Computed values

Compound	Symmetry	Theory	Remark	C11 [GPa]	C12 [GPa]	C13 [GPa]	C33 [GPa]	C44 [GPa]
Bi1 Cu1 O4	I-4	DFT-PBEsol	doubtful: the cell is unstable against strain in DFT	84.94	-14.35	18.42	51.98	-1.17